Simulation summary

* MgZnS2 in Pna21: an optimally tuned hybrid (PBE-based) tuned short-range exact-exchange mixing parameter 36.9 %, Wannier function spread (tuning orbital) 2.12 Å²